| Formula | Space group | Functional | Average frequency ω_avg of the polar lattice vibrations [1/cm] |
|---|---|---|---|
| trigonal LiCr(TeO₃)₂ | P3 | derived from displacements and Berry phases for the dielectric response (r²SCAN+U) | 273 |